{"compound": "GeSi3", "space_group": "R3", "method": "GFN1-xTB (tight binding)", "cell volume (hexagonal axes) [Å³]": 812.4, "number of atoms in the cell": 36}
{"compound": "YAg2In4", "space_group": "P4/mmm", "method": "DFT (r2SCAN)", "unit cell volume [Å³]": 162.7, "number of atoms in the cell": 7, "volume per atom [Å³]": 23.25}
{"compound": "trigonal IrLiTeO6", "space_group": "P-31c", "method": "DFT (r2SCAN)", "cell volume [Å³]": 210.8, "number of atoms in the cell": 18}
{"compound": "La2Ru4Al3InB2", "space_group": "I4mm", "method": "DFT (r2SCAN)", "volume of the unit cell [Å³]": 414.5, "number of atoms in the cell": 24}